Computed values

| Crystal | Symmetry | Theory | Dynamical stabilization temperature (SCPH, r2SCAN-corrected potential) [K] | Static-limit frequency of the lowest-lying mode that doubles the unit cell, from SCPH at 300 K with a machine-learned potential corrected to the r2SCAN level [cm⁻¹] | Lowest static optical phonon frequency at Γ (SCPH, r²SCAN-corrected potential, 300 K) [cm⁻¹] | Static ω$_{min}$ in the supercell (SCPH, r2SCAN-corrected ML potential, T = 300 K) [cm⁻¹] | SCPH phonon entropy S$_{ph}$(300 K) from an ML potential with an r²SCAN correction [J/(mol K)] | SCPH lattice vibrational free energy at 300 K (r2SCAN-corrected machine-learned force field) [meV per atom] | observed |
|---|---|---|---|---|---|---|---|---|---|
| Cs3CuTeS9 | Cmce | self-consistent phonons (a learned potential corrected by r2SCAN+rVV10, on DFT's structure as the potential relaxed it when warm) | 0.0 | 18 | 22 | 18 | 540 | -35.4 | - |
| SrZnSbF | P4/nmm | self-consistent phonons (a learned potential corrected by r2SCAN, on DFT's structure as the potential relaxed it when warm) | 0.0 | 29 | 51 | 29 | 151.2 | -36.9 | - |
| matlockite (lead chloride fluoride) (PbClF) | P4/nmm | self-consistent phonons (a learned potential corrected by r2SCAN, on DFT's structure as the potential relaxed it when warm) | 0.0 | 22 | 41 | 22 | 117.9 | -41.9 | standard entropy = 121.8 J/(mol K) (298 K) |
| orthorhombic BaZn$_{2}$As$_{2}$ | - | self-consistent phonons (a learned potential corrected by r2SCAN, on DFT's structure as the potential relaxed it when warm) | 0.0 | 32 | 48 | 32 | 196.0 | -41.3 | - |
| K$_{2}$Te$_{3}$ (dipotassium tritelluride) | Pnma | self-consistent phonons (a learned potential corrected by r2SCAN+rVV10, on DFT's structure as the potential relaxed it when warm) | 0.0 | 14 | 29 | 14 | 245.5 | -74.2 | - |
| ZrSnS$_{3}$ | Pnma | self-consistent phonons (a learned potential corrected by r2SCAN+rVV10, on DFT's structure as the potential relaxed it when warm) | 0.0 | 22 | 32 | 22 | 162.0 | -16.8 | - |